| formula | space group | method | ⟨ε_2^inter⟩ (800–2500 nm) |
|---|---|---|---|
| TiFe₄P₂ | P4₂/mnm, #136 | r2SCAN | 41 |
| Zr₂NbC₃ | Pnma, #62 | r2SCAN | 11 |
| V₃Mn₃Si₂ | R32, #155 | r2SCAN | 39 |
| CaLaMg₂Ni | P4/mmm, #123 | r2SCAN | 23 |
| IrCuB | Fdd2 | r2SCAN | 36 |
| TaV₂Al₄ | I4/mmm, #139 | r2SCAN | 24 |
| VMo₅Cr₄ | P4/mmm, #123 | r2SCAN | 45 |
| MgPd₆Te | P4/mmm, #123 | r2SCAN | 45 |
| TiPt₉Ga₂ | P4/mmm, #123 | r2SCAN | 31 |
| Ac₂IrBr | R3̄m, #166 | r2SCAN+rVV10 | 18 |
| IrPd₄Zn₅ | P4/mmm, #123 | r2SCAN | 26 |
| HfGe₂ | P6₂22, #180 | r2SCAN | 33 |